Calculated properties

Q: What does r²SCAN+rVV10 give for the (10-10) surface of Rb2Se2 (P-62m) (ending in Rb over 2 Se, Rb and Rb2Se2)?
A: The surface energy per unit area is 0.38 J m⁻².